crystal; space group; theory; unit cell volume [Å³]; number of atoms in the cell
BaHBr; P4/nmm; r2SCAN+rVV10; 149.5; 6